| compound | space group | method | CIELAB lightness L* | color coordinate a* | b* value | metric chroma C*ab |
|---|---|---|---|---|---|---|
| Sc2PdAg | P4/mmm | r²SCAN | 68 | 11 | 16 | 20 |
| La2Pd3PtAs4 | P-4m2 | r²SCAN | 73 | -2 | 0.00 | 2 |
| CaZnIn2 | Cmcm | r²SCAN | 85 | 1 | -1 | 1 |
| Ba2Pd4Sn3Sb | P-4m2 | r²SCAN | 79 | 2 | 19 | 19 |
| TaCoNiZn | F-43m | r²SCAN | 78 | 6 | 9 | 11 |
| Co2FeAl | P4/mmm | r²SCAN | 80 | -2 | 4 | 4 |
| Pd2GaAl2 | P-3m1 | r²SCAN | 78 | 2 | 10 | 10 |
| Li2NiPdH6 | Fm-3m | r²SCAN | 84 | -10 | -8 | 13 |
| TaPtGa | P63/mmc | r²SCAN | 77 | 2 | 2 | 3 |
| La3Cu2Zn7 | R-3m | r²SCAN | 84 | -3 | 2 | 3 |
| CaIr2Zn5 | Immm | r²SCAN | 81 | -2 | 3 | 3 |
| Ca3Rh4Sb4 | Immm | r²SCAN | 73 | -1 | 1 | 1 |
| PdAgAu2 | P4/mmm | r²SCAN | 81 | 1 | 5 | 5 |
| LaRh2Si2 | I4/mmm | r²SCAN | 72 | 4 | 1 | 4 |
| Sc3SiSe2 | Immm | r²SCAN | 68 | 2 | 0.00 | 2 |
| Hf2NiPtCu2Al2 | P-4m2 | r²SCAN | 71 | 6 | 2 | 6 |
| HfRhIrGa | I-4m2 | r²SCAN | 74 | 2 | 1 | 2 |
| LaAgSn | P-6m2 | r²SCAN | 75 | -3 | 7 | 8 |
| FeCo7 | Cmmm | r²SCAN | 83 | -2 | 7 | 7 |
| Ca6Ag5Sb | Immm | r²SCAN | 78 | 0.00 | 2 | 2 |
| LaHfCu | P4/nmm | r²SCAN | 81 | 3 | 2 | 3 |
| Rh2TiSb | I4/mmm | r²SCAN | 77 | 1 | 0.00 | 1 |
| Zr3Rh7Si4 | C2/m | r²SCAN | 78 | 0.00 | 1 | 1 |
| CaIr2Al9 | I4_1/amd | r²SCAN | 81 | -2 | 2 | 3 |
| SrV2SbO8 | C2/m | r2SCAN+U | 44 | -12 | 6 | 13 |
| VBeH | Cmcm | r²SCAN | 79 | 2 | 3 | 4 |
| BaLaSe2 | R-3m | r2SCAN+rVV10 | 34 | 16 | -6 | 18 |
| Ca3Si | Pnma | r²SCAN | 79 | -1 | 7 | 7 |
| YPd12B4 | Im-3 | r²SCAN | 78 | 1 | 16 | 16 |
| BaEuAg2S2F2 | P4mm | r²SCAN | 50 | -2 | -2 | 2 |
| Ni2S | C2/c | r²SCAN | 79 | -3 | 4 | 5 |
| Sr2FeTcO6 | I4/m | r2SCAN+U | 45 | 1 | -9 | 9 |